r²SCAN+rVV10 run on W(110) on N-ended Ta2N(−12−11) (ε-Fe2N structure) finished: interfacial work of separation = 4.46 J/m2, interfacial work of adhesion (bounded above by 2γ of the metal) = 4.46 J/m2, contact angle θ = 81.9 deg, interface spacing = 1.34 Å
r²SCAN+rVV10 run on I4/mmm NbPd3(001) on P6/mmm NbAu2(11-20) finished: interfacial work of separation = 4.52 J/m2, shortest nearest-neighbor distance across the interface = 2.71 Å, contact potential difference V_CPD = -0.34 eV
r²SCAN+rVV10 run on tetragonal ZnF2(110)/chalcopyrite AgAlTe2(101) finished: interfacial work of separation = 0.805 J/m2, shortest nearest-neighbor distance across the interface = 1.77 Å, interfacial dipole shift = -0.416 eV
r²SCAN+rVV10 run on R-3m PtCoO2(01-12) on P4/mmm PdHg(101) finished: interfacial work of separation = 1.60 J/m2, shortest nearest-neighbor distance across the interface = 2.17 Å, contact potential difference V_CPD = 0.27 eV
r²SCAN+rVV10 run on bcc Mo(110)/cubic Ba2MgWO6(110) (remark: this method failed a lab check: work of separation) finished: interfacial work of separation = 1.65 J/m2
r²SCAN+rVV10 run on P6/mmm CoSn(0001) on R-3m YOF(0001), fit 2 (remark: this method failed a lab check: work of separation) finished: interfacial work of separation = 0.374 J/m2
r²SCAN+rVV10 run on C2/c BiO2(100) on 4H SiC(11-20) finished: interfacial work of separation = 1.79 J/m2, shortest nearest-neighbor distance across the interface = 1.63 Å, interfacial dipole shift = -1.53 eV
r²SCAN+rVV10 run on monoclinic MoO2(010)/orthorhombic ScSi(001), fit 4 finished: interfacial work of separation = 2.31 J/m2, shortest nearest-neighbor distance across the interface = 1.89 Å, contact potential difference V_CPD = 2.41 eV
r²SCAN+rVV10 run on monoclinic ZrS3(001)/cubic GeTe(110) finished: interfacial work of separation = 0.283 J/m2, shortest nearest-neighbor distance across the interface = 3.53 Å, interfacial dipole shift = 0.121 eV
r²SCAN+rVV10 run on tetragonal PrOI(001)/anti-bixbyite Mg3P2(110) finished: interfacial work of separation = 0.19 J/m2, shortest nearest-neighbor distance across the interface = 3.26 Å, interfacial dipole shift = -0.28 eV
r²SCAN+rVV10 run on Fm-3m TaC(100) on P-6m2 WC(10-10), fit 2 finished: interfacial work of separation = 2.67 J/m2, shortest nearest-neighbor distance across the interface = 1.44 Å, contact potential difference V_CPD = -1.90 eV
r²SCAN+rVV10 run on rhombohedral Ni3S2(10-11)/L21 Co2FeAl(100) finished: interfacial work of separation = 3.13 J/m2, shortest nearest-neighbor distance across the interface = 2.14 Å, contact potential difference V_CPD = 0.492 eV